When Rh3InPbS2 [R-3m] is calculated with PBEsol with the coupling to phonons, the Sommerfeld coefficient γ is 5.37 mJ/(mol K²).

When Al1 Hf1 Tc2 [No. 225] is calculated with PBEsol with the coupling to phonons, the Sommerfeld coefficient γ is 18.16 mJ/(mol K²).

When La3 Lu1 [No. 221] is calculated with PBEsol with the coupling to phonons, the Sommerfeld coefficient γ is 22.39 mJ/(mol K²).

We ran PBEsol with the coupling to phonons on Al1 Be2 Nb2 [No. 43] and found that its Sommerfeld coefficient γ is 8.01 mJ/(mol K²).